Calculated properties

[r²SCAN+rVV10] CuAlGe2P4 in No. 82: ΔHf = -0.29 eV per atom
[r2SCAN meta-GGA] K4Na2TeO6 in No. 14: ΔHf = -1.60 eV per atom
[r2SCAN meta-GGA] Mn3Ga4 in No. 12: logarithmic derivative of the magnetic moment with respect to volume = 1.02, B = 79.0 GPa
[r2SCAN meta-GGA] CaBi2O3(TeO3) in No. 146: Vzz(Ca) = 0.114 ×10²¹ V/m², asymmetry parameter of the electric field gradient at Ca = 0.00, magnitude of e²qQ/h at the Ca site = 0.112 MHz, highest ν_NQR(Ca) = 0.024 MHz, Vzz(Te) = -47.9 ×10²¹ V/m², asymmetry parameter of the electric field gradient at Te = 0.00